Calculated properties

With hybrid DFT (HSE06), we obtain for Mg<sub>2</sub>ZnO<sub>3</sub> [P4/nmm] a unit-cell parameter a of 2.990 Å, a unit cell dimension c of 12.70 Å, a ρ of 4.739 g/cm^3, an average nearest-neighbour interatomic distance of 2.098 Å and a minimum nearest-neighbour distance of 2.087 Å.